Computed values

BaN8OSi6 (space group Imm2, No. 44) by DFT (r2SCAN) => electron effective mass along [010] 0.79 m_e, me* along c 1.0 m_e, electron effective mass along [100] 1.4 m_e
Cu2Zn3(AsO4)4 (space group P1) by DFT (r2SCAN) => electron m* at 19° relative to the a axis 3.7 m_e, electron effective mass at 9° from the c axis 6.7 m_e
Na3ScTb2Te6 (space group C2/m, No. 12) by r2SCAN+rVV10 => electron effective mass along [010] 0.45 m_e, electron m* at 4° relative to the a axis 0.48 m_e, electron effective mass at 4° from c* 0.78 m_e
Ba4Bi3SbO12 (space group C2/m) by DFT (r2SCAN) => electron m* at 2° relative to the a axis 0.33 m_e, electron effective mass at 2° from c* 0.62 m_e, electron effective mass along [010] 0.66 m_e